Computed values

Formula  Space group  Method  Result
Hf₇As₄  C2/m  r²SCAN  unit cell volume 842.2 Å³; number of formula units Z 4; volume per atom 19.14 Å³
CrRuO₄  I4₁md  r²SCAN  volume of the unit cell 241.2 Å³; number of atoms in the cell 24
Y₃Cu₅  Cmcm  r²SCAN  unit cell volume 601.9 Å³; number of atoms in the cell 32; volume per atom 18.81 Å³
Rb₂Zr₉N₉  P4/nmm  r2SCAN+rVV10  volume of the unit cell (40 atoms) 770.4 Å³; volume per atom 19.26 Å³
Ba4Pt  Pm-3m  r²SCAN  unit cell volume 259.2 Å³; number of formula units Z 1
InAlN₂  Cm  PET-OMat-S+D3(BJ) (machine-learned potential)  unit cell volume 205.8 Å³; number of formula units Z 4
low-temperature monoclinic barium bismuthate  P2₁/c  GGA-PBEsol  volume of the conventional unit cell 327.8 Å³; number of atoms in the cell 20
CrMnFeNi₅  Immm  PET-OMat-S (machine-learned potential)  cell volume (16 atoms) 182.0 Å³
Ga3BSb4  P3m1  GGA-PBEsol  cell volume (8 atoms) 205.0 Å³
TaMo₃Ir₈Co₄  Cm  MACE-MPA-0 (machine-learned potential)  cell volume V (Z = 2) 443.0 Å³; volume per atom 13.84 Å³
Y₂ScCu₆  P6/mmm  r²SCAN  volume of the unit cell 155.8 Å³; number of atoms in the cell 9; volume per atom 17.31 Å³
InAl₂Ga₃N₆  P1  PET-MAD-S 1.6+D3(BJ) (machine-learned potential)  cell volume 138.7 Å³; number of formula units Z 1
KNaAsSe₃  Cmcm  r2SCAN+rVV10  volume of the unit cell 680.2 Å³; number of formula units Z 4
Y₂Sc₂AlInN₆  P2/m  PET-OMAD-S+D3(BJ) (machine-learned potential)  cell volume V (12 atoms) 141.5 Å³
Ga₅N₂As₂Sb  R3m  PET-OMAD-S (machine-learned potential)  cell volume (hexagonal axes) 561.5 Å³; number of atoms in the cell 30
BaFeO₃  R3m  r²SCAN  conventional cell volume (hexagonal axes, Z = 9) 582.3 Å³; volume per atom 12.94 Å³
CaMgCdP2  P3m1  r²SCAN  unit cell volume (5 atoms) 109.3 Å³
KSrHgP  F-43m  PET-MAD-S 1.6 (machine-learned potential)  cell volume V (Z = 4) 454.9 Å³
Lu₂Y  R3̄m  r²SCAN  unit cell volume (hexagonal axes) 277.2 Å³; number of atoms in the cell 9
Sr₅Au₂N₂  C2/m  r2SCAN+rVV10  unit cell volume 522.4 Å³; number of atoms in the cell 18; volume per atom 29.02 Å³
Y₃GePo₂  P3̄m1  r2SCAN+rVV10  unit cell volume (Z = 1) 176.8 Å³
Pb₄HgS₅  P1  r2SCAN+rVV10  cell volume V 519.2 Å³; number of formula units Z 2; volume per atom 25.96 Å³
Ba5Bi2OSe  P4/mmm  r²SCAN  conventional cell volume (9 atoms) 343.2 Å³
Cs₂SrU₃Se₈  R3m  r2SCAN+rVV10  volume of the unit cell (hexagonal axes) 1659 Å³; number of atoms in the cell 42